Calculations on Fe7AuB7 (space group Cmcm) with r²SCAN yield a cell volume V (60 atoms) of 523.2 Å³.
With PBEsol, we obtain for LaRuGe2 (space group R-3m) a unit cell volume (hexagonal axes) of 238.3 Å³ and a number of atoms in the cell of 12.
With PBEsol, we obtain for ordered MnGe0.5Si0.5 (space group P21) a unit cell volume (8 atoms) of 94.56 Å³.
With PBE, we obtain for Ni3Cu2Ag3Sn4 (space group P2/m) a volume of the conventional unit cell (Z = 1) of 212.4 Å³.
With r²SCAN, we obtain for VCo3Ni (space group Cm) a unit cell volume (10 atoms) of 110.9 Å³.
Calculations on La3Mg2Zn7 (space group R-3m) with r²SCAN yield a volume of the unit cell (hexagonal axes, Z = 3) of 746.6 Å³ and a volume per atom of 20.74 Å³.
With LDA, we obtain for BaRhCu2 (space group R-3m) a unit cell volume (hexagonal axes, 12 atoms) of 245.1 Å³ and a volume per atom of 20.42 Å³.
With WC, we obtain for InCuSb (space group F-43m) a volume of the unit cell of 260.3 Å³ and a number of formula units Z of 4.
With PBEsol, we obtain for magnesium antimonate (MgSb2O6) (space group P-31m) a cell volume V (9 atoms) of 106.4 Å³ and a volume per atom of 11.82 Å³.
Calculations on ordered Ga0.2Al0.8P (space group Imm2) with GFN1-xTB (tight binding) yield a unit-cell volume (20 atoms) of 432.6 Å³.
Calculations on alpha-Ta5Si3 (space group I4/mcm) with optB86b-vdW yield a volume of the unit cell (32 atoms) of 506.6 Å³.
With PET-OMat-S (machine-learned potential), we obtain for zinc-blende SiGe a unit-cell volume of 175.6 Å³ and a number of formula units Z of 4.